{"formula": "intermetallic TiWCo6", "sg": "P-6m2, no. 187", "xc": "SevenNet-l3i5 (machine-learned potential)", "volume of the unit cell [Å³]": 93.05, "number of atoms in the cell": 8}
{"formula": "lithium gold tantalum chloride (LiAuTaCl6)", "sg": "R3, no. 146", "xc": "rev-vdW-DF2", "volume of the unit cell (hexagonal axes, Z = 3) [Å³]": 622.1, "volume per atom [Å³]": 23.04}